Simulation summary

[DFT (r2SCAN)] Ca3Rh2H12 (P-3m1): conduction-band effective mass parallel to the ab plane = 0.68 m_e, me* along c = 1.3 m_e
[DFT (r2SCAN)] monoclinic LaIO5 (C2/c): conduction-band effective mass along the bc-plane normal = 0.39 m_e, b-axis electron effective mass = 0.62 m_e, me* along c = 0.95 m_e
[r2SCAN with spin–orbit coupling] Ti3Fe4Ge2Si2 (Immm): spin magnetisation = 0.59 T
[r2SCAN+U] monoclinic YCuF5 (C2/c): Bader volume averaged over Y sites = 12.1 Å3, Bader volume averaged over Cu sites = 9.4 Å3, Bader volume averaged over F sites = 15.6 Å3